{"formula": "In4PBiSb2", "sg": "Amm2", "xc": "DFT-PBEsol", "unit-cell volume [Å³]": 526.7, "number of atoms in the cell": 16}
{"formula": "Au3 In1 Sn1", "sg": "P2/m", "xc": "DFT-PBE", "unit cell volume (Z = 2) [Å³]": 229.0, "volume per atom [Å³]": 22.90}
{"formula": "Ca3 Mg1 S4", "sg": "Pm-3m", "xc": "DFT-PBEsol", "conventional cell volume [Å³]": 170.4, "number of formula units Z": 1, "volume per atom [Å³]": 21.31}
{"formula": "Sc2Ta2W3Re2", "sg": "I4mm", "xc": "r²SCAN+rVV10", "cell volume (18 atoms) [Å³]": 302.4, "volume per atom [Å³]": 16.80}
{"formula": "Al1 N3 Sc1 Y1", "sg": "Imm2", "xc": "DFT-PBE", "conventional cell volume [Å³]": 141.2, "number of atoms in the cell": 12, "volume per atom [Å³]": 11.77}
{"formula": "O6 Te1 Zr2", "sg": "P2_1/c", "xc": "HSEsol", "conventional cell volume (36 atoms) [Å³]": 443.2, "volume per atom [Å³]": 12.31}
{"formula": "As2 Ga2 In1 Sb1", "sg": "P3m1", "xc": "PBEsol+D3(BJ)", "volume of the unit cell (6 atoms) [Å³]": 154.6, "volume per atom [Å³]": 25.76}
{"formula": "Sc2CuGa3", "sg": "P3m1", "xc": "r²SCAN+D3(BJ)-ATM", "unit cell volume [Å³]": 101.7, "number of formula units Z": 1}